Computed values

Formula	Space group	Case	Functional	Remark	Result
half-Heusler TiPtSn	-	temperature: 300, mass of: Ti, mass: 91.2	Boltzmann equation in r²SCAN, with Ti's mass set to 91.2	-	Tr(κph)/3 at T = 300 K from the phonon Boltzmann equation at the r2SCAN level, with one atomic species assigned a different mass 14.79 W/m·K; lattice thermal conductivity along the most conductive direction at 300 K (BTE, r2SCAN, atomic mass of one element changed) 14.79 W/m·K; r2SCAN BTE phonon thermal conductivity κph in the direction of poorest heat conduction at 300 K, with one element assigned a different mass 14.79 W/m·K; lattice thermal conductivity anisotropy κ_max/κ_min at 300 K with one element's mass changed (BTE, r2SCAN) 1.00; isotopically pure average lattice thermal conductivity at 300 K (r2SCAN, BTE, one element's mass changed) 15.26 W/m·K; mean phonon Γ/ω at 300 K (r2SCAN BTE, atomic mass of one species altered) 0.45 %
Al₂Si₂O₇	#14	temperature: 300, grain: 20, mass of: Al, mass: 69.7	Boltzmann equation in r²SCAN, with Al's mass set to 69.7	-	Tr(κph)/3 at T = 300 K from the phonon Boltzmann equation at the r2SCAN level, with one atomic species assigned a different mass 16.34 W/m·K; lattice thermal conductivity along the most conductive direction at 300 K (BTE, r2SCAN, atomic mass of one element changed) 18.97 W/m·K; r2SCAN BTE phonon thermal conductivity κph in the direction of poorest heat conduction at 300 K, with one element assigned a different mass 14.17 W/m·K; lattice thermal conductivity anisotropy κ_max/κ_min at 300 K with one element's mass changed (BTE, r2SCAN) 1.34; isotopically pure average lattice thermal conductivity at 300 K (r2SCAN, BTE, one element's mass changed) 16.35 W/m·K; mean phonon Γ/ω at 300 K (r2SCAN BTE, atomic mass of one species altered) 1.12 %
SrSn₂P₂	#166	temperature: 300, mass of: P, mass: 75.0	Boltzmann equation in r²SCAN, with P's mass set to 75	without scattering by electrons	Tr(κph)/3 at T = 300 K from the phonon Boltzmann equation at the r2SCAN level, with one atomic species assigned a different mass 4.38 W/m·K; lattice thermal conductivity along the most conductive direction at 300 K (BTE, r2SCAN, atomic mass of one element changed) 5.23 W/m·K; r2SCAN BTE phonon thermal conductivity κph in the direction of poorest heat conduction at 300 K, with one element assigned a different mass 2.68 W/m·K; lattice thermal conductivity anisotropy κ_max/κ_min at 300 K with one element's mass changed (BTE, r2SCAN) 1.95; isotopically pure average lattice thermal conductivity at 300 K (r2SCAN, BTE, one element's mass changed) 4.45 W/m·K; lattice thermal conductivity along the a axis at 300 K from the Boltzmann transport equation in r2SCAN with the atomic mass of one element changed 5.23 W/m·K
alpha-SrSiO3	C2/c	temperature: 300, mass of: Sr, mass: 19.0	Boltzmann equation in r²SCAN, with Sr's mass set to 19	-	Tr(κph)/3 at T = 300 K from the phonon Boltzmann equation at the r2SCAN level, with one atomic species assigned a different mass 3.95 W/m·K; lattice thermal conductivity along the most conductive direction at 300 K (BTE, r2SCAN, atomic mass of one element changed) 4.76 W/m·K; r2SCAN BTE phonon thermal conductivity κph in the direction of poorest heat conduction at 300 K, with one element assigned a different mass 3.53 W/m·K; lattice thermal conductivity anisotropy κ_max/κ_min at 300 K with one element's mass changed (BTE, r2SCAN) 1.35; isotopically pure average lattice thermal conductivity at 300 K (r2SCAN, BTE, one element's mass changed) 3.96 W/m·K; mean phonon Γ/ω at 300 K (r2SCAN BTE, atomic mass of one species altered) 3.12 %
Bi₂In₄S₉	#165	temperature: 300, mass of: Bi, mass: 121.8	Boltzmann equation in r²SCAN, with Bi's mass set to 121.8	-	Tr(κph)/3 at T = 300 K from the phonon Boltzmann equation at the r2SCAN level, with one atomic species assigned a different mass 1.98 W/m·K; lattice thermal conductivity along the most conductive direction at 300 K (BTE, r2SCAN, atomic mass of one element changed) 2.38 W/m·K; r2SCAN BTE phonon thermal conductivity κph in the direction of poorest heat conduction at 300 K, with one element assigned a different mass 1.78 W/m·K; lattice thermal conductivity anisotropy κ_max/κ_min at 300 K with one element's mass changed (BTE, r2SCAN) 1.34; isotopically pure average lattice thermal conductivity at 300 K (r2SCAN, BTE, one element's mass changed) 2.00 W/m·K; mean phonon Γ/ω at 300 K (r2SCAN BTE, atomic mass of one species altered) 4.32 %
Cu₂HgSiTe₂S₂	#5	temperature: 300, mass of: S, mass: 79.0	Boltzmann equation in r²SCAN+rVV10, with S's mass set to 79	-	Tr(κph)/3 at T = 300 K from the phonon Boltzmann equation at the r2SCAN level, with one atomic species assigned a different mass 1.39 W/m·K; lattice thermal conductivity along the most conductive direction at 300 K (BTE, r2SCAN, atomic mass of one element changed) 1.64 W/m·K; r2SCAN BTE phonon thermal conductivity κph in the direction of poorest heat conduction at 300 K, with one element assigned a different mass 1.11 W/m·K; lattice thermal conductivity anisotropy κ_max/κ_min at 300 K with one element's mass changed (BTE, r2SCAN) 1.48; isotopically pure average lattice thermal conductivity at 300 K (r2SCAN, BTE, one element's mass changed) 1.40 W/m·K; mean phonon Γ/ω at 300 K (r2SCAN BTE, atomic mass of one species altered) 3.22 %
Ru₂TiGe	#225	temperature: 300, mass of: Ge, mass: 28.0	Boltzmann equation in r²SCAN+rVV10, with Ge's mass set to 28	without scattering by electrons	Tr(κph)/3 at T = 300 K from the phonon Boltzmann equation at the r2SCAN level, with one atomic species assigned a different mass 27.30 W/m·K; lattice thermal conductivity along the most conductive direction at 300 K (BTE, r2SCAN, atomic mass of one element changed) 27.30 W/m·K; r2SCAN BTE phonon thermal conductivity κph in the direction of poorest heat conduction at 300 K, with one element assigned a different mass 27.30 W/m·K; lattice thermal conductivity anisotropy κ_max/κ_min at 300 K with one element's mass changed (BTE, r2SCAN) 1.00; isotopically pure average lattice thermal conductivity at 300 K (r2SCAN, BTE, one element's mass changed) 32.44 W/m·K; lattice thermal conductivity along the a axis at 300 K from the Boltzmann transport equation in r2SCAN with the atomic mass of one element changed 27.30 W/m·K
Cu2HgGeSeS3	Cm	temperature: 300, mass of: Hg, mass: 112.4	Boltzmann equation in r²SCAN, with Hg's mass set to 112.4	-	Tr(κph)/3 at T = 300 K from the phonon Boltzmann equation at the r2SCAN level, with one atomic species assigned a different mass 2.04 W/m·K; lattice thermal conductivity along the most conductive direction at 300 K (BTE, r2SCAN, atomic mass of one element changed) 2.46 W/m·K; r2SCAN BTE phonon thermal conductivity κph in the direction of poorest heat conduction at 300 K, with one element assigned a different mass 1.39 W/m·K; lattice thermal conductivity anisotropy κ_max/κ_min at 300 K with one element's mass changed (BTE, r2SCAN) 1.77; isotopically pure average lattice thermal conductivity at 300 K (r2SCAN, BTE, one element's mass changed) 2.06 W/m·K; mean phonon Γ/ω at 300 K (r2SCAN BTE, atomic mass of one species altered) 3.63 %
Sr₃SbBO₃	#194	temperature: 300, mass of: Sb, mass: 35.6	Boltzmann equation in r²SCAN+rVV10, with Sb's mass set to 35.6	-	Tr(κph)/3 at T = 300 K from the phonon Boltzmann equation at the r2SCAN level, with one atomic species assigned a different mass 3.60 W/m·K; lattice thermal conductivity along the most conductive direction at 300 K (BTE, r2SCAN, atomic mass of one element changed) 3.74 W/m·K; r2SCAN BTE phonon thermal conductivity κph in the direction of poorest heat conduction at 300 K, with one element assigned a different mass 3.33 W/m·K; lattice thermal conductivity anisotropy κ_max/κ_min at 300 K with one element's mass changed (BTE, r2SCAN) 1.13; isotopically pure average lattice thermal conductivity at 300 K (r2SCAN, BTE, one element's mass changed) 3.65 W/m·K; mean phonon Γ/ω at 300 K (r2SCAN BTE, atomic mass of one species altered) 2.01 %